Simulation summary

formula	symmetry	case	functional	remark	result
Sr3WN4	Pmn21	vacant nitrogen site, 2a site at (0, 0.82, 0.14)	HSE06	further charges may be stable	trap level Et − Ev (0/+1) 2.50 eV; trap depth Ec − Et (0/+1) 0.63 eV
LiYF4	I41/a	-	r²SCAN	-	B/G ratio 2.58; longitudinal sound velocity 5.76 km/s; sound velocity vT (shear mode) 2.91 km/s; average acoustic velocity 3.26 km/s; Debye temp. 425 K; theoretical minimum κL 1.2 W/m·K
Ca3Pd7Ag2	C2/m	neutral Ca vacancy (16-fold site), 36-atom cell, from the pure elements	HSE06	doubtful: it includes the strain energy of another functional's geometry	formation enthalpy 3.1 eV
Ti2CuAl2	I4mm	under biaxial strain of +1% in the (001) plane	PET-MAD-S 1.6 (machine-learned potential)	-	volume 15 Å3/atom
Ba3Pt2Sb3	Cmcm	-	r2SCAN+rVV10	-	volume 30 Å3/atom
α-Al(111) deposited on hexagonal NbSi2(0001)	-	-	r2SCAN+rVV10	-	work of separation per unit area 3.20 J/m²; shortest distance across the interface 2.71 Å; work function of the film minus that of the substrate -0.0436 eV
C36H22F10	P-1	-	r2SCAN+rVV10	-	hole effective mass along a direction 7° from [101] 2.1 mₑ; mh* (30° from a*) 17 mₑ
CaGaO(BO3)	Ccc2	conduction-band electrons	HSE06 with spin–orbit coupling	-	S at carrier concentration 1e+18 cm⁻³ and T = 600 K -497 μV/K; S at carrier concentration 1e+19 cm⁻³ and T = 600 K -302 μV/K; S at carrier concentration 1e+20 cm⁻³ and T = 600 K -127 μV/K
Sr2IrAuC	P4/mmm	-	r²SCAN	-	wavelength of the reflectance dip 410 nm; reflectance R(λ_dip) 31 %
scheelite-type CaZnF4(001) on an orthorhombic Ta3N5(110) substrate	-	-	r2SCAN+rVV10 with HSE06 band edges	-	valence band discontinuity ΔEv (positive if higher in the film) -4.58 eV; conduction band discontinuity ΔEc (positive if higher in the film) 1.01 eV
La2ZnTi2O8	P-4m2	-	r²SCAN	-	ΔE_hull 90 meV per atom; cohesive energy Ec 6.43 eV/atom; crystal density 5.45 g/cc
Cu3BiS4	I-42m	-	GGA-PBEsol	-	lowest optical phonon frequency at Γ (imaginary shown as negative) 65.55 1/cm